TiPt<sub>2</sub> in I4/mmm; PBEsol+DMFT; Sommerfeld coefficient γ 5.706 mJ/(mol K²)
BaV2P2 in I4/mmm; PBEsol+DMFT; Sommerfeld coefficient γ 12.650 mJ/(mol K²)
Zr2FeSi3 in P63/mmc; PBEsol+DMFT; Sommerfeld coefficient γ 11.976 mJ/(mol K²)
CuAl2-type RhZr<sub>2</sub>; PBEsol+DMFT; Sommerfeld coefficient γ 10.149 mJ/(mol K²)
CrAl12, (001) film, about 8 Å thick, with Ga for the outermost Al; PBEsol+DMFT; Sommerfeld coefficient γ 20.10 mJ/(mol K²)
PdNi<sub>4</sub> in I4/m, (110) facet, 12.0 Å thick; PBEsol+DMFT; Sommerfeld coefficient γ 124.25 mJ/(mol K²)
MgScNi, (001) thin film, film thickness ~8 Å, plane indexed on the ordered lattice, In replacing the outermost Mg atoms; PBEsol+DMFT; Sommerfeld coefficient γ 5.124 mJ/(mol K²)
HfNbO6Sr2 in P4/mmm; PBEsol+DMFT; Sommerfeld coefficient γ 11.35 mJ/(mol K²)